Computed values

compound  space group  system  theory  result
Mn5In  Cmmm  +2% uniaxial strain along [010]  MACE-MPA-0 (machine-learned potential)  strain energy 1.262 meV per atom; tension-positive uniaxial stress 1.597 GPa
MgCr2F12  P-1  -  r²SCAN+U+rVV10  electron effective mass 9.70 mₑ